{"compound": "monoclinic Ta4CuC", "space_group": "P2/m", "method": "r2SCAN", "volumetric mass density [g/cc]": 14.83, "formation energy with respect to competing phases [meV per atom]": 64, "cohesive energy [eV atom⁻¹]": 7.51, "density of states at the Fermi level [per eV per atom]": 0.61}
{"compound": "tetragonal Ta2Ir2GaSb", "space_group": "I-42d", "method": "HSE06", "optical permittivity ε_opt": 15.5, "refractive index (RI)": 3.94, "birefringence": 0.008, "sub-gap reflectivity R": 0.354, "electronic polarizability [Å³ per formula unit]": 22.4}
{"compound": "demartinite (K2SiF6)", "method": "r2SCAN", "remark": "signs depend on the cell's orientation", "piezoelectric charge coefficient d15 [pC/N]": 0.5, "piezoelectric charge coefficient d31 [pC/N]": 1.3, "piezoelectric charge coefficient d33 [pC/N]": -0.6}
{"compound": "tetragonal BeZnSnSiAs4", "space_group": "I-4", "method": "r2SCAN", "formation energy from the elements [eV atom⁻¹]": -0.25}